We ran HSE (25% exact exchange in Si, 33% in Ge) defect energies with mass action on germanium alloyed with 25% silicon and grown at 900 °C with 10^19.45 gallium atoms per cubic centimeter and found that its log10 of the holes per cm³ is 19.45 and its supersaturation is -0.605 eV.